DFT results

| formula | space group | system | functional | remark | result |
|---|---|---|---|---|---|
| ordered ZrSe0.5S0.5 | Imma, orthorhombic | - | SOGGA | - | density of states within about 0.4 eV of the Fermi level 0.602 states/eV per atom |
| 2H-TaS2 | P6_3/mmc, hexagonal | - | optPBE-vdW | - | density of states within about 0.4 eV of the Fermi level 0.640 states/eV per atom |
| Zr2AgZn6 | P6/mmm | neutral Zr vacancy, 27-atom cell | DFT-r2SCAN | - | density of states within about 0.4 eV of the Fermi level 0.511 states/eV per atom |
| In2BiS4 | Imma | +3% uniaxial strain along [010] | DFT-PBEsol | doubtful: the average over energy may be far from the value at the Fermi level itself, and can even change the other way | density of states within about 0.4 eV of the Fermi level 0.257 states/eV per atom |
| GaHf2N | R-3m, rhombohedral | Pb-for-Hf substitution, substitution level 1/14 | r2SCAN+rVV10+SOC | - | density of states within about 0.4 eV of the Fermi level 0.339 states/eV per atom |
| Zr4HfMoN6 | C2/m | - | DFT-r2SCAN | - | density of states within about 0.4 eV of the Fermi level 0.306 states/eV per atom; shear modulus (Hill average) 71.03 GPa; Young's modulus (Hill average) 186.0 GPa; Poisson's ratio (Hill average) 0.309; longitudinal speed of sound in a polycrystal 5.878 km/s; transverse speed of sound in a polycrystal 3.088 km/s |
| La3HfSb5 | P63/mcm | Ca substituting for La, 1 in 12 | HISS | doubtful: the average over energy may be far from the value at the Fermi level itself, and can even change the other way | density of states within about 0.4 eV of the Fermi level 0.269 states/eV per atom |
| Ti4ZnCaO8 | Amm2, orthorhombic | - | DFT-PBEsol | - | density of states within about 0.4 eV of the Fermi level 0.428 states/eV per atom |
| PtCo3Se4S4 | C2/m, monoclinic | at the lattice parameters of Co3NiSe4S4 | DFT-HSE06 | - | density of states within about 0.4 eV of the Fermi level 0.338 states/eV per atom |
| Pd6CaAs4 | P-6m2, hexagonal | neutral vacancy on the Pd sublattice (11-fold site), 33 atoms per supercell | DFT-PBEsol | - | density of states within about 0.4 eV of the Fermi level 0.521 states/eV per atom |
| Fe2NiB | I-4 | -0.5% uniaxial strain along [001] | DFT-r2SCAN | - | density of states within about 0.4 eV of the Fermi level 0.641 states/eV per atom; spin polarisation near the Fermi level -50.18 %; largest spin moment on one atom 2.748 μB; energy relative to the unstrained cell 0.211 meV/atom; uniaxial stress, positive in tension -1.565 GPa |
| Pt3SnTe8 | P2/m, monoclinic | - | SCAN | - | density of states within about 0.4 eV of the Fermi level 0.319 states/eV per atom |